{"compound": "CsSbSe2", "space_group": "P2_1/c", "method": "r²SCAN+rVV10", "volume of the unit cell [Å³]": 562.7, "number of atoms in the cell": 16}